Computed values

We ran DFT-r2SCAN on ZrPd5Sn (space group P4/mmm) (remark: metallic, and in good metals electrons carry most of the heat) and found that its bulk over shear modulus is 2.83, its longitudinal sound speed is 4.73 km/s, its transverse sound speed is 2.32 km/s, its mean sound speed is 2.60 km/s, its Debye temperature is 299 K and its minimum lattice thermal conductivity is 0.78 W/(m K).